Simulation summary

With r²SCAN, we obtain for YBO3 (R32) a total magnetic moment of 0.00 μB per formula unit.
With r2SCAN+rVV10, we obtain for Ca3TeSe2 (Immm) a total spin moment per formula unit of 0.00 μB.
With rev-vdW-DF2, we obtain for BiMn2O5 (Pbam) (remark: in its own antiferromagnetic order) a total magnetic moment of 0.00 μB/formula unit.
Calculations on PtCo4In (P-6m2) with OFR2 (remark: another spin order may be lower) yield a net moment per formula unit of 6.45 μB.
With PBE+U, we obtain for CaNiAl3O7 (Cmme) a total magnetic moment per formula unit of 0.00 μB.
With PBE, we obtain for Fe3Co3Ga2C (P4mm) (remark: another spin order may be lower) a M_tot of 7.31 μB per formula unit.
With r²SCAN, we obtain for Li2MgGa2 (R-3m) a total spin moment per formula unit of 0.00 μB.
Calculations on PtMoO4 (I-4) with r2SCANh yield a net moment per formula unit of 0.00 μB.
With r²SCAN, we obtain for TaAu (P4/nmm) (remark: the magnetic order is undecided) a magnetic moment of 0.00 μB/formula unit.
Calculations on YInTe4 (I4/mcm) with r2SCAN+rVV10 yield a total spin moment per formula unit of 0.00 μB.
Calculations on LaMgPdGe2 (I-4m2) with r²SCAN yield a M_tot of 0.00 μB per formula unit.
Calculations on Ca2Ni3IrP4 (P-4m2) with r²SCAN yield a total magnetization per formula unit of 0.00 Bohr magnetons.
With r²SCAN, we obtain for Mn5Rh6As (Immm) a total magnetic moment of 22.37 μB per formula unit.
With r²SCAN, we obtain for Rb2BiO3 (Cm) a total magnetic moment per formula unit of 0.00 μB.
With r2SCAN+rVV10, we obtain for LaI2F (I4/m) a net magnetic moment of 0.00 μB/formula unit.
With PBE, we obtain for CrSBr (Pmmn) a total spin moment of 3.0 μB/formula unit.